Computed values

Q: What does PBEsol give for AgTlI2 (I4/mcm)?
A: The conventional cell volume is 510.0 Å³ and the number of formula units Z is 4.